Computed values

| crystal | symmetry | case | experiment | method | remark | result |
|---|---|---|---|---|---|---|
| Rb2K2HgSb2 | R-3m, rhombohedral | 300 K | - | r²SCAN+rVV10 | - | cutoff frequency for 50% of the phonon heat transport 20 1/cm; cutoff frequency for 90% of the phonon heat transport 51 1/cm |
| BaMg2Se3 | Immm | at 300 K | - | r²SCAN+rVV10 | - | lattice thermal conductivity κL in the a direction 2.2 W/(m K); lattice contribution to the b-axis thermal conductivity 3.1 W/(m K); κph ∥ c 1.7 W/(m K) |
| Ba3MgTiWO9 | P6_3mc, hexagonal | - | - | r²SCAN shifted to the HSE06 gap | - | direct absorption onset at α = 1 μm⁻¹ 4.59 eV; theoretical energy difference ΔE (absorption onset minus band gap) 0.25 eV; direct absorption onset at α = 10 μm⁻¹ 5.00 eV; α_dir(589 nm) 0.00 per μm; photovoltaic efficiency limit of a 0.5 μm film from direct optical transitions 0.0 % |
| alpha-P3N5 | C2/c, monoclinic | point defect As(N) (site 2 of 3), substitution level 1/20 | P3N5 (amorphous): optical gap = 5.1 eV (film, approximate value) | HSE06 | - | theoretical maximum gap around the Fermi energy 4.468 eV; theoretical E_gap (HOMO-LUMO) 4.468 eV |
| Bi2SeS2 | Immm, orthorhombic | - | - | r²SCAN + spin-orbit coupling | The undoped crystal's own electrons and holes change the coefficient by 10 μV/K or more up to 10¹⁹ per cm³ at 600 K and up to 10²⁰ at 900 K, and the second set's often at heavier doping and lower temperature too. Those values, of which some even have their sign reversed, hang on the gap, and on giving electrons and holes the same relaxation time. r2SCAN usually makes a gap too narrow. HSE06 gives these bands a gap of 0.41 eV | S_undoped(300 K) with DOS scattering -133 uV/K; S_undoped(600 K) with DOS scattering -144 uV/K; S_undoped(900 K) with DOS scattering -143 uV/K |
| Ca2NbMoO6 | P2_1/c, monoclinic | - | - | r2SCAN | - | magnetisation μ0M 0.00 T |
| HfTiNi3CuGa2 | P3m1, trigonal | (1,1) superlattice | - | PBEsol | - | atomic volume 13.7 A^3/atom |
| zircon-type HfSiO4 | - | Si(Hf)-V(O) pair | - | HSE06 | shallow levels aren't counted | maximum stable defect charge q 2 e; q_min (most negative stable charge) -2 e |
| amorphous Al2O3 | - | Ni on Al's site, mean over sites | - | HSE06 | this method failed its lab check; a learned potential made the glass | E(+/0) - E_VBM 0.53 eV; E_CBM - E(+/0) 4.93 eV; E(0/−) - E_VBM 1.58 eV; E_CBM - E(0/−) 3.88 eV; E(−/2−) - E_VBM 5.28 eV; E_CBM - E(−/2−) 0.18 eV |
| Co2F5 | Cc | - | - | r²SCAN+U | - | Néel temperature 46 K; magnetic transition temperature from mean-field theory (MFT) 98 K; asymptotic Curie temperature -134 K |
| Zr2PSeS | P2/m, monoclinic | - | - | r²SCAN+D3(BJ) | - | formation energy from the elements -1.66 eV/atom |
| Be2SnSiP4 | I-4, tetragonal | 600 K | - | r2SCAN | - | cutoff frequency for 50% of the phonon heat transport 60 1/cm; cutoff frequency for 90% of the phonon heat transport 176 1/cm |
| Ca(VO)2(PO4)2 | Fdd2, orthorhombic | 600 K | - | r²SCAN+U | - | cutoff frequency for 50% of the phonon heat transport 76 1/cm; cutoff frequency for 90% of the phonon heat transport 819 1/cm |
| amorphous Ge26Si18Se37Te19 | - | - | - | r²SCAN+rVV10 | a learned potential made the glass | average Born effective charge of Ge 1.60 e; average Born effective charge of Se -1.56 e; average Born effective charge of Si 2.19 e; average Born effective charge of Te -1.31 e |
| Ba2PbTiO6 | Fm-3m | +2% biaxial strain in the (001) plane | - | HSE06 | - | theoretical minimum direct band gap 2.718 eV |
| Ag2SnSiTe4 | Fmm2, orthorhombic | electron transport | - | HSE06 + spin-orbit coupling | - | Seebeck coefficient α for a doping density of 1e+18/cm³ at 900 K -313 uV/K; Seebeck coefficient α for a doping density of 1e+19/cm³ at 900 K -300 uV/K; Seebeck coefficient α for a doping density of 1e+20/cm³ at 900 K -177 uV/K |
| TiCuAl2 | R-3m, rhombohedral | - | - | r2SCAN | - | cell length a 2.834 angstrom; c lattice constant 52.17 angstrom |
| TaP | I4_1md, tetragonal | - | - | r2SCAN | metallic, and in good metals electrons carry most of the heat | bulk/shear modulus ratio 1.68; speed of longitudinal sound waves 5.87 km s⁻¹; transverse sound velocity 3.38 km s⁻¹; Debye sound velocity vD 3.76 km s⁻¹; Debye temperature θD 446 K; minimum lattice contribution to the thermal conductivity 1.1 W/(m K) |
| ZrAu6Zn5 | Cmmm, orthorhombic | - | - | r2SCAN | - | Fermi-level DOS including spin-orbit effects 0.29 per eV per atom |
| NaPbErCl6 | P-31c | - | - | HSE06 | 4f levels left out | theoretical energy gap 4.99 eV |
| Cs2CuCdCl6 | I4/mmm, tetragonal | - | - | r²SCAN+rVV10 shifted to the HSE06 gap | - | theoretical energy difference ΔE (absorption onset minus band gap) 0.17 eV; direct absorption onset at α = 10 μm⁻¹ 2.88 eV; α_dir(589 nm) 0.00 per μm; photovoltaic efficiency limit of a 0.5 μm film from direct optical transitions 10.9 % |
| La6ScZn2 | C2/m, monoclinic | - | - | r2SCAN | - | elastic constant C44 16.4 GPa; elastic constant C55 10.6 GPa; elastic constant C66 23.1 GPa; elastic constant C15 -3.9 GPa; elastic constant C25 2.5 GPa; elastic constant C35 0.7 GPa |
| Sb2Te3 | C2/m, monoclinic | point defect Zr(Sb), 4i position, fractional coordinates 0.24, 0, 0.68 | - | r²SCAN+rVV10 with HSE06 band edges | further charges may be stable | E(+/−) - E_VBM 0.49 eV; E_CBM - E(+/−) 0.03 eV |
| SrCa2N2 | P-3m1, trigonal | 300 K | - | r2SCAN | - | cubic force at classical thermal amplitudes (% of harmonic) 17; percentage of the inverse lifetime of heat-carrying phonons due to four-phonon collisions 28; coherence contribution to lattice thermal conductivity in percent 11 |